According to r²SCAN, Zr2CrZn (space group P4/mmm) has an energy above hull of 106 meV/atom, a cohesive energy of 4.14 eV/atom, a states at Fermi level of 0.64 per eV per atom, an unenhanced Sommerfeld coefficient of 6.04 mJ/(mol K²) and a density of 6.76 g/cm³. At the r²SCAN level, ScPd6Ag (space group P4/mmm) shows an energy above hull of 24 meV/atom, a cohesive energy of 4.39 eV/atom, a states at Fermi level of 0.82 per eV per atom, an unenhanced Sommerfeld coefficient of 15.36 mJ/(mol K²) and a density of 10.53 g/cm³. At the r²SCAN level, MgCoSn3 (space group C2/m) shows an energy above hull of 162 meV/atom, a cohesive energy of 3.16 eV/atom, a states at Fermi level of 0.36 per eV per atom, an unenhanced Sommerfeld coefficient of 4.25 mJ/(mol K²), a density of 6.72 g/cm³ and a formation energy with spin-orbit coupling of 0.085 eV/atom. At the r²SCAN level, MnPt6Au (space group P4/mmm) shows an energy above hull of 30 meV/atom, a cohesive energy of 5.33 eV/atom, a states at Fermi level of 0.82 per eV per atom, an unenhanced Sommerfeld coefficient of 15.44 mJ/(mol K²), a density of 19.2 g/cm³ and a formation energy with spin-orbit coupling of -0.226 eV/atom. According to r2SCAN+rVV10, CoV2Te6 (space group C2/m) has an energy above hull of 86 meV/atom, a cohesive energy of 3.66 eV/atom, a states at Fermi level of 0.49 per eV per atom, an unenhanced Sommerfeld coefficient of 10.44 mJ/(mol K²), a density of 6.84 g/cm³ and a formation energy with spin-orbit coupling of -0.342 eV/atom. At the r2SCAN+rVV10 level, Ag3RuBr7 (space group Cm) shows an energy above hull of 59 meV/atom, a cohesive energy of 2.76 eV/atom, a states at Fermi level of 0.11 per eV per atom, an unenhanced Sommerfeld coefficient of 2.9 mJ/(mol K²) and a density of 5.65 g/cm³. At the r2SCAN+rVV10 level, BiCrSe2 (space group P21/m) shows an energy above hull of 17 meV/atom, a cohesive energy of 3.52 eV/atom, a states at Fermi level of 0.15 per eV per atom, an unenhanced Sommerfeld coefficient of 1.36 mJ/(mol K²), a density of 7.17 g/cm³ and a formation energy with spin-orbit coupling of -0.587 eV/atom. At the r²SCAN level, Ti3AsSe3 (space group P63/m) shows an energy above hull of 0.0 meV/atom, a cohesive energy of 4.78 eV/atom, a states at Fermi level of 0.41 per eV per atom, an unenhanced Sommerfeld coefficient of 6.72 mJ/(mol K²) and a density of 4.91 g/cm³. According to r²SCAN, YFePd6 (space group P4/mmm) has an energy above hull of 31 meV/atom, a cohesive energy of 4.66 eV/atom, a states at Fermi level of 0.55 per eV per atom, an unenhanced Sommerfeld coefficient of 10.48 mJ/(mol K²) and a density of 10.28 g/cm³. According to r²SCAN, Sc8CoPt2 (space group C2/m) has an energy above hull of 5 meV/atom, a cohesive energy of 5.01 eV/atom, a states at Fermi level of 0.81 per eV per atom, an unenhanced Sommerfeld coefficient of 21.1 mJ/(mol K²), a density of 6.02 g/cm³ and a formation energy with spin-orbit coupling of -0.622 eV/atom. According to r²SCAN, Nb6Mo5Fe (space group Immm) has an energy above hull of 36 meV/atom, a cohesive energy of 6.03 eV/atom, a states at Fermi level of 0.58 per eV per atom, an unenhanced Sommerfeld coefficient of 16.4 mJ/(mol K²) and a density of 9.23 g/cm³. At the r²SCAN level, ScNiIn (space group P-62m) shows an energy above hull of 14 meV/atom, a cohesive energy of 4.21 eV/atom, a states at Fermi level of 0.84 per eV per atom, an unenhanced Sommerfeld coefficient of 5.91 mJ/(mol K²) and a density of 6.86 g/cm³. According to r²SCAN, LaIr3Ga4 (space group P4/mmm) has an energy above hull of 97 meV/atom, a cohesive energy of 5.20 eV/atom, a states at Fermi level of 0.59 per eV per atom, an unenhanced Sommerfeld coefficient of 11.12 mJ/(mol K²), a density of 11.26 g/cm³ and a formation energy with spin-orbit coupling of -0.606 eV/atom. According to r²SCAN, Ni3Zn (space group Cmmm) has an energy above hull of 29 meV/atom, a cohesive energy of 3.96 eV/atom, a states at Fermi level of 0.76 per eV per atom, an unenhanced Sommerfeld coefficient of 7.20 mJ/(mol K²) and a density of 9.11 g/cm³. According to r²SCAN, CaMgPdGe2 (space group I-4m2) has an energy above hull of 12 meV/atom, a cohesive energy of 3.77 eV/atom, a states at Fermi level of 0.27 per eV per atom, an unenhanced Sommerfeld coefficient of 3.15 mJ/(mol K²) and a density of 5.38 g/cm³. According to r²SCAN, CoRuP4 (space group P2/m) has an energy above hull of 34 meV/atom, a cohesive energy of 4.66 eV/atom, a states at Fermi level of 0.16 per eV per atom, an unenhanced Sommerfeld coefficient of 2.34 mJ/(mol K²) and a density of 5.71 g/cm³. According to r²SCAN, NbCoRh2 (space group P4/mmm) has an energy above hull of 14 meV/atom, a cohesive energy of 5.90 eV/atom, a states at Fermi level of 0.39 per eV per atom, an unenhanced Sommerfeld coefficient of 3.68 mJ/(mol K²) and a density of 10.7 g/cm³. At the r2SCAN+rVV10 level, TaNb2WTe8 (space group Imm2) shows an energy above hull of 30 meV/atom, a cohesive energy of 4.57 eV/atom, a states at Fermi level of 0.21 per eV per atom, an unenhanced Sommerfeld coefficient of 6.0 mJ/(mol K²), a density of 8.04 g/cm³ and a formation energy with spin-orbit coupling of -0.374 eV/atom. According to r2SCAN+rVV10, Na2Pa2ZrSe6 (space group C2/m) has an energy above hull of 68 meV/atom, a cohesive energy of 5.00 eV/atom, a states at Fermi level of 0.54 per eV per atom, an unenhanced Sommerfeld coefficient of 14.0 mJ/(mol K²), a density of 6.12 g/cm³ and a formation energy with spin-orbit coupling of -1.533 eV/atom. At the r²SCAN level, La3Co2Sn4 (space group C2/m) shows an energy above hull of 75 meV/atom, a cohesive energy of 4.40 eV/atom, a states at Fermi level of 0.51 per eV per atom, an unenhanced Sommerfeld coefficient of 10.80 mJ/(mol K²), a density of 7.20 g/cm³ and a formation energy with spin-orbit coupling of -0.597 eV/atom. At the r²SCAN level, Sr2PdIn8 (space group P4/mmm) shows an energy above hull of 62 meV/atom, a cohesive energy of 2.87 eV/atom, a states at Fermi level of 0.40 per eV per atom, an unenhanced Sommerfeld coefficient of 10.2 mJ/(mol K²) and a density of 6.95 g/cm³. According to r²SCAN, AuGe (space group P63/mmc) has an energy above hull of 116 meV/atom, a cohesive energy of 3.54 eV/atom, a states at Fermi level of 0.32 per eV per atom, an unenhanced Sommerfeld coefficient of 1.52 mJ/(mol K²), a density of 11.4 g/cm³ and a formation energy with spin-orbit coupling of 0.101 eV/atom. At the r²SCAN level, Ba3Al4 (space group Immm) shows an energy above hull of 78 meV/atom, a cohesive energy of 3.14 eV/atom, a states at Fermi level of 0.74 per eV per atom, an unenhanced Sommerfeld coefficient of 12.25 mJ/(mol K²) and a density of 3.46 g/cm³. At the r²SCAN level, InGaSn5 (space group P4/mmm) shows an energy above hull of 192 meV/atom, a cohesive energy of 2.88 eV/atom, a states at Fermi level of 0.49 per eV per atom, an unenhanced Sommerfeld coefficient of 8.12 mJ/(mol K²), a density of 6.89 g/cm³ and a formation energy with spin-orbit coupling of 0.196 eV/atom.